Computed values

Rb2MgZr2Se6 (C2/m) | r2SCAN+rVV10 | effective electron mass at 2° to the a direction 0.68 m_0 | me*[010] 0.73 m_0 | conduction-band effective mass at 2° from the normal to the (001) plane 2.9 m_0
Fm-3m HoAs(100) on Pm-3m ScF3(110), fit 3 | r2SCAN+rVV10 | smallest cross-interface atomic separation 2.19 angstrom | interfacial dipole -1.02 eV
MoSeS (0001) surface (P-6m2, No. 187), Se-terminated, with Mo beneath, from the bulk band edges | r2SCAN+rVV10 | surface electron affinity (EA) 4.7 eV
α-quartz SiO2 (P3221, No. 154), complex formed by Ge substituting for Si and Hf substituting for Si (GeSi–HfSi) | r2SCAN meta-GGA | complex binding energy for (Ge_Si-Hf_Si)^{0} formed from Ge_Si^{0} + Hf_Si^{0} (energy cost of separating the pair) -0.05 eV
Ni3Sn-type Sc3In | DFT (PBEsol) | lowest Γ-point phonon frequency excluding acoustic modes (imaginary reported as negative) 87.29 cm^-1
Ba4Ni4SiGe7 (Cm, No. 8) | PET-OMat-S (machine-learned potential) (remark: doubtful: the reference from which the result counts may be unsound) | energy relative to the composition-weighted average of BaNiGe2 and BaNiSi2 in their Cmcm forms 4.981 meV per atom
HfTiFeCo (F-43m, No. 216) | r2SCAN meta-GGA | magnitude of ms(Hf) with SOC 0.26 Bohr magnetons | magnitude of ms(Ti) with SOC 0.63 Bohr magnetons | magnitude of ms(Fe) with SOC 1.42 Bohr magnetons | magnitude of ms(Co) with SOC 1.29 Bohr magnetons | net spin moment with SOC 1.09 μB per formula unit
Bi2ScInO6 (R3, No. 146) | r2SCAN meta-GGA | optical dielectric constant 5.36 | ionic permittivity 28.6 | real part of the refractive index 2.32 | birefringence 0.075 | electronic zero-frequency reflectivity R(0) 0.157 | electronic polarizability 20.0 Å³ per formula unit
Hf5Rh4Pd (P4/mmm, No. 123) | r2SCAN meta-GGA | ωp 5.74 eV | Fermi-surface rms average of vF 5.55 ×10⁵ m/s | figure of merit ρ0λ 8.55 ×10⁻¹⁶ Ω m² | lowest plasma frequency ωp 3.53 eV | largest principal plasma frequency 6.57 eV | resistivity–mean free path product along the best axis 6.62 ×10⁻¹⁶ Ω m²
HfTaC2 (R-3m, No. 166) | DFT (PBEsol) | mean atomic volume 12 Å³ per atom
CuAt2O6 (P21) | r2SCAN+U | magnitude of ms(Cu) with SOC 0.71 Bohr magnetons
GeS (P4/nmm, No. 129) | r2SCAN + SOC (remark: The undoped crystal's own electrons and holes change the coefficient by 10 μV/K or more up to 10¹⁸ per cm³ at 900 K, and the second set's often at heavier doping and lower temperature too. Those values hang on the gap, and on giving electrons and holes the same relaxation time. r2SCAN usually makes a gap too narrow. HSE06 gives these bands a gap of 1.13 eV) | Sa (undoped, 600 K) 295 μV/K | Sa (undoped, 900 K) 217 μV/K | undoped c-axis Seebeck coefficient at 600 K -440 μV/K | undoped c-axis Seebeck coefficient at 900 K -315 μV/K
Na2InIrS4 (R-3m, No. 166) | r2SCAN meta-GGA | calculated smallest valence-to-conduction band separation at the same k-point 1.78 eV
antifluorite K2Te, Sr substituting for K (SrK), defect formation energy minimized over growth conditions | r2SCAN+rVV10 with HSE06 band edges | formation energy in the +1 charge state with the Fermi level at the valence band maximum -2.11 eV | formation energy in the 0 charge state with the Fermi level at the valence band maximum 0.75 eV
RbPbGaTe3 (Cmcm, No. 63) | r2SCAN+rVV10 | Vzz at the Rb nucleus -0.26 ×10²¹ V/m² | EFG asymmetry parameter η at the Rb site 0.51 | magnitude of the Rb quadrupole coupling constant 0.832 MHz | highest Rb NQR frequency 0.434 MHz | Vzz at the Pb nucleus 7.50 ×10²¹ V/m² | EFG asymmetry parameter η at the Pb site 0.09
Zn2Ga3 (P-3m1, No. 164) | r2SCAN meta-GGA | average Bader charge of Zn -0.03 e | average Bader charge of Ga 0.02 e